Simulation summary

Q: What does DFT-PBEsol give for Ta2Nb2CN in Imm2?
A: The unit cell volume (Z = 2) is 163.0 Å³.